Task: estimate the r2SCAN+rVV10 result for SiTe2 [P21/c].
Answer: bandgap pressure coefficient αP -273 meV/GPa, calculated volume deformation potential of the band gap aV 3.95 eV, calculated direct-gap volume deformation potential aV 2.03 eV and incompressibility K 14.5 GPa

Task: estimate the r2SCAN result for orthorhombic Mg5Ir2Cu [Pbam].
Answer: C_abs/V of a small sphere in water (400–700 nm) 20 μm²/μm³ and C_abs/V of a small sphere in water (700–1350 nm) 4.2 μm²/μm³

Q: What does r2SCAN give for the 119Sn Mössbauer effect in trigonal Ca3Au4Zn2Sn2 [P-3m1]?
A: The tin isomer shift referenced to SnO2 or CaSnO3 is 2.10 mm/s, the nuclear quadrupole splitting of Sn is -1.06 mm/s, the zz component of the Sn electric-field-gradient tensor in its principal axis system is 12.7 ×10²¹ V/m² and the tin electric field gradient (EFG) asymmetry parameter is 0.00.

Q: What does HSE06 give for rhombohedral Sc2MnZrO6 [R3]?
A: The max. atomic spin moment ms is 4.568 μB.

Q: What does r2SCAN+rVV10 give for monoclinic Y6Sb2As3Te [C2/m]?
A: The reflectance at a wavelength of 450 nm is 35 %, the reflectance at a wavelength of 550 nm is 35 %, the reflectance at a wavelength of 633 nm is 36 % and the reflectance at a wavelength of 650 nm is 36 %.

Task: estimate the MS1 result for cubic Sc6Al2CN [Fm-3m] (under uniaxial strain of -2.4% in the [111] direction).
Answer: volume per atom 18 Å³/atom

Task: estimate the r2SCAN result for SrIr2Ga9 [P6/mmm].
Answer: E_form -0.4 eV atom⁻¹

Task: estimate the r2SCAN+U result for Ba2La2Mn4O11 [Cmmm].
Answer: elastic stiffness constant C11 238 GPa, elastic stiffness constant C12 74.8 GPa, elastic stiffness constant C13 111 GPa, elastic stiffness constant C22 250 GPa, elastic stiffness constant C23 92.0 GPa and elastic stiffness constant C33 283 GPa

Q: What does r2SCAN give for orthorhombic HoMnSi [Pnma] (remark: metallic, and in good metals electrons carry most of the heat)?
A: The K/μ is 1.47, the longitudinal sound velocity vL is 4.77 km/s, the sound velocity vT (shear mode) is 2.85 km/s, the average speed of sound is 3.15 km/s, the TD is 354 K and the minimal lattice thermal conductivity (k_min) is 0.83 W/m-K.

Task: estimate the BEEF-vdW result for Al substituting for Ti (3-fold site) in Ti8C5 [R-3m] (1 in 16) (remark: doubtful: it includes the strain energy of another functional's geometry).
Answer: ΔE_sub 0.9 eV

Q: What does r2SCAN+U give for tetragonal RbCr4O8 [I4/m]?
A: The bulk resistivity times mean free path along the axis where the product is largest is 137 ×10⁻¹⁶ Ω m² and the spin polarization of the current is 100 %.

Q: What does r2SCAN give for orthorhombic Y3Co3Ga8 [Immm]?
A: The average net Bader charge per Y atom is 1.61 e, the average net Bader charge per Co atom is -0.30 e and the average net Bader charge per Ga atom is -0.49 e.